DFT results

Formula & Space group & Case & Functional & Remark & Result \\
\hline
CdMn$_{2}$SnCl$_{8}$ & #10 & - & HSE06 hybrid DFT & - & theoretical energy band gap 3.67 eV \\
wurtzite-stannite CZGS & - & N at the S position, site 2a at 0 0.68 0.36 & DD-RSH-CAM & further charges may be stable & ε(0/-) − E$_{v}$ 1.31 eV; E$_{c}$ − ε(0/-) 1.01 eV \\